| compound | symmetry | expt. | theory | remark | result |
|---|---|---|---|---|---|
| BiBO3 | P21/c | - | HSE06 | - | clamped-ion dielectric permittivity ε(∞) 3.87; lowest optical phonon frequency at Γ 54 cm-1; highest optical phonon frequency for q → 0 including the nonanalytic term 1377 cm-1; mean infrared-active phonon frequency 138 cm-1 |
| lead monosulfide | Fm-3m | electronic permittivity = 18.4 (NaCl type, 77 K) | r2SCAN | a coarse k-mesh leaves it low | relative permittivity (electronic part) 13.7 |